{"compound": "Nd₂MgNi₂", "space_group": "P4/mbm", "method": "r2SCAN", "first-neighbor distance r(Ni–Ni) [Å]": 2.47, "nearest-neighbour Nd–Ni distance [Å]": 2.93, "nearest-neighbour Mg–Ni distance [Å]": 3.01}
{"compound": "Ta₃B₂", "space_group": "P4/mbm", "system": "+1.5% uniaxial strain parallel to [100]", "method": "LDA", "DOS near EF (about ±0.2 eV) [states/eV per atom]": 0.279}
{"compound": "orthorhombic Bi₂WO₆", "space_group": "Pca2₁", "method": "r2SCAN", "rms atomic displacement of bismuth per Cartesian direction at 0 K [Å]": 0.032, "rms atomic displacement of tungsten per Cartesian direction at 0 K [Å]": 0.027, "rms atomic displacement of oxygen per Cartesian direction at 0 K [Å]": 0.059}
{"compound": "Nd₃TiSb₅", "space_group": "P6₃/mcm", "method": "r²SCAN+rVV10", "mean interband ε″ (800–2500 nm)": 24}
{"compound": "face-centered cubic Ho", "method": "r2SCAN", "imaginary part of the interband dielectric function at 0.5 eV": 34, "imaginary part of the interband dielectric function at 0.75 eV": 30, "imaginary part of the interband dielectric function at 1 eV": 25, "imaginary part of the interband dielectric function at 1.25 eV": 25, "imaginary part of the interband dielectric function at 1.5 eV": 23, "imaginary part of the interband dielectric function at 2 eV": 17}
{"compound": "MgZrIrAl", "space_group": "F4̄3m", "method": "r2SCAN", "volume [Å3/atom]": 16.5}
{"compound": "C₁₄H₁₄Cl₂N₂OZn", "space_group": "P1̄", "method": "r²SCAN+rVV10 shifted to the HSE06 gap", "calculated optical absorption onset relative to Eg [eV]": 0.15, "absorption threshold for vertical transitions at α = 10 μm⁻¹ [eV]": 2.85, "absorption coefficient at 589 nm from direct transitions [per μm]": 0.00, "ideal PCE at 0.5 μm absorber thickness (direct transitions only) [%]": 7.3}
{"compound": "Pt2Cu3Al5", "space_group": "P4/mmm", "method": "r2SCAN", "DOS near EF (about ±0.2 eV) [states/eV per atom]": 0.247}
{"compound": "Ni(001) on Zr-ended SrZrO3(010) (orthorhombic perovskite structure)", "method": "r²SCAN+rVV10", "equilibrium interfacial distance d0 [Å]": 1.80}
{"compound": "BaCe₂NpN₅", "space_group": "Immm", "method": "r2SCAN", "magnetic moment per atom [μB/atom]": 0.00}
{"compound": "CaLaMnNbO6", "space_group": "P21", "method": "r²SCAN+U", "calculated density [g/cm³]": 5.47, "E_hull (compound itself excluded from the hull) [meV per atom]": -20}
{"compound": "a-SiO₂–K₂O (86.4 mol% SiO₂, 13.6 mol% K₂O)", "method": "r²SCAN+rVV10", "remark": "a learned potential made the glass", "mass density (ρ) [g/cm³]": 2.222, "modulus of elasticity in tension [GPa]": 40.703, "average cation CN": 4.568, "average bond distance [Å]": 2.039, "energy of formation [eV/atom]": -2.871}